Computed values

With PBE, we obtain for Fe5Rh4Ni (space group P4/m, No. 83) a unit cell volume of 132.2 Å³ and a number of formula units Z of 1.